Simulation summary

| Formula | Space group | System | Method | Remark | net magnetic moment μ [μB/atom] |
|---|---|---|---|---|---|
| PbGaIr₂Li₄ | I-42d | - | GGA-PBE | - | 0.0 |
| sodium aluminum iodide (NaAlI₄) | P2₁2₁2₁ | - | r²SCAN+rVV10 | - | 0.0 |
| Nb₄C₃S | P-6m2 | - | r²SCAN | - | 0.0 |
| Mn₃Ca₂O₈ | C2/m | - | r²SCAN+U | the magnetic order is undecided | 0.7 |
| Ba2As | R-3m | - | DFT-LDA | - | 0.0 |
| GaZn₂ | P-3m1 | - | r²SCAN | - | 0.0 |
| NiAs-type ZrTe | P63/mmc | - | r²SCAN+rVV10 | - | 0.0 |
| FeV₄Ge₃ | P-31m | - | GGA-PBEsol | - | 0.0 |
| Ta₃CN | P6₃mc | - | r²SCAN | - | 0.0 |
| TcSn₂O₆ | P4₂/mnm | - | r²SCAN | - | 0.0 |
| γ-silver sulfoiodide | - | - | r²SCAN+D4 | - | 0.0 |
| trisodium vanadate (Na₃VO₄) | P-43n | - | GGA-PBE | - | 0.0 |
| SnCo₄Ti₃Si₂ | P3m1 | - | r²SCAN | - | 0.0 |
| Y2Cu2Cd | Cmmm | - | r²SCAN | - | 0.0 |
| LiLaSn | F-43m | - | r²SCAN | - | 0.0 |
| BiUThN | P4/nmm | - | r²SCAN | - | 0.0 |
| CsAgPo | P4/nmm | - | GGA-PBEsol | - | 0.0 |
| Nb₅B₈S₂ | P-3m1 | - | r²SCAN+rVV10 | - | 0.0 |
| TiMo2B4 | Immm | - | r²SCAN | - | 0.0 |
| TaCs₂O₃F | Cmmm | - | r²SCAN+rVV10 | - | 0.0 |
| CaCu5-type lanthanum pentanickel | - | ε_biax = -0.8% in the (0001) plane | WC | - | 0.2 |
| Li11Ga3 | R3m | - | GGA-PBE | - | 0.0 |
| Nb2Si | I4/mcm | - | r²SCAN | - | 0.0 |
| OsNi₂Re₂W | P2₁/m | - | r²SCAN | - | 0.0 |